{"formula": "Sr2Pt2Ge", "sg": "Fdd2, no. 43", "xc": "r2SCAN", "L*": 76, "a* value": 2, "b* coordinate in CIELAB colour space": 5, "C* value in CIELAB color space": 6}
{"formula": "MnNiSb2", "sg": "P-3m1, no. 164", "xc": "r2SCAN", "L*": 81, "a* value": 0.00, "b* coordinate in CIELAB colour space": 7, "C* value in CIELAB color space": 7}
{"formula": "La8CSe4S3", "sg": "R-3m, no. 166", "xc": "r2SCAN+rVV10", "L*": 46, "a* value": 17, "b* coordinate in CIELAB colour space": -2, "C* value in CIELAB color space": 17}
{"formula": "Y3RhPt2Ga2Sn", "sg": "Amm2", "xc": "r2SCAN", "L*": 75, "a* value": -2, "b* coordinate in CIELAB colour space": 0.00, "C* value in CIELAB color space": 2}
{"formula": "ScPd4", "sg": "Imma, no. 74", "xc": "r2SCAN", "L*": 81, "a* value": 0.00, "b* coordinate in CIELAB colour space": 1, "C* value in CIELAB color space": 1}
{"formula": "NiSbTe", "sg": "P21/c", "xc": "r2SCAN", "L*": 80, "a* value": -1, "b* coordinate in CIELAB colour space": 0.00, "C* value in CIELAB color space": 1}
{"formula": "CaPd2Au", "sg": "P4/mmm, no. 123", "xc": "r2SCAN", "L*": 76, "a* value": 3, "b* coordinate in CIELAB colour space": 2, "C* value in CIELAB color space": 4}
{"formula": "La3MgRh", "sg": "C2/m, no. 12", "xc": "r2SCAN", "L*": 80, "a* value": 1, "b* coordinate in CIELAB colour space": 5, "C* value in CIELAB color space": 5}
{"formula": "SrPt2ZnSi2", "sg": "P-3m1, no. 164", "xc": "r2SCAN", "L*": 80, "a* value": 0.00, "b* coordinate in CIELAB colour space": 11, "C* value in CIELAB color space": 11}
{"formula": "PtCuAg2", "sg": "P4mm, no. 99", "xc": "r2SCAN", "L*": 84, "a* value": -1, "b* coordinate in CIELAB colour space": 5, "C* value in CIELAB color space": 6}
{"formula": "VMnFe2", "sg": "F-43m", "xc": "r2SCAN", "L*": 81, "a* value": -3, "b* coordinate in CIELAB colour space": 4, "C* value in CIELAB color space": 5}
{"formula": "Mg2CuGe", "sg": "P2_1/m, no. 11", "xc": "r2SCAN", "L*": 80, "a* value": -1, "b* coordinate in CIELAB colour space": -1, "C* value in CIELAB color space": 1}